| compound | space group | system | theory | result |
|---|---|---|---|---|
| Mn4CuC2As | P-6m2, No. 187 | in the unit cell of Mn4AuC2As | HISS | calculated bandgap energy 0.00 eV |
| Nb5Ir | Cmmm, No. 65 | - | hybrid DFT (HSE06) | minimum optical phonon frequency ω_min at the Γ point (imaginary modes negative) 105.2 cm⁻¹ |
| Sc3V2Si3 | P6_3/mcm, No. 193 | - | DFT (r2SCAN) | magnetization M 0.00 μB/atom |
| Sn2Te5 | C2/m | at 300 K | r2SCAN+rVV10 | phonon frequency below which 50% of the heat is carried for a grain size of 100 nm 35 cm⁻¹; phonon frequency below which 90% of the heat is carried for a grain size of 100 nm 89 cm⁻¹ |
| AuSn2Sb | R-3m, No. 166 | +3% (0001) biaxial strain | PET-OMAD-S (machine-learned potential) | minimum optical phonon frequency ω_min at the Γ point (imaginary modes negative) 60.27 cm⁻¹ |
| BaGd2PdO5 | P4/mbm, No. 127 | substitutional Ca on the Ba site, 1 of 4 replaced | hybrid DFT (HSE06) | calculated widest gap in the density of states around EF 4.130 eV; calculated highest occupied to lowest unoccupied eigenvalue gap 4.130 eV; M_tot per cell 56 μ_B; maximum local spin moment 6.916 μ_B |
| NbRhSb(100) surface | F-43m, No. 216 | outermost layer a half-occupied layer of Rh, subsurface NbSb | DFT (r2SCAN) | surface energy 1.30 J/m^2 |
| C26H29HgNO3 | P1, No. 1 | - | r2SCAN+rVV10 | cell volume per atom 8.9 Å³/atom |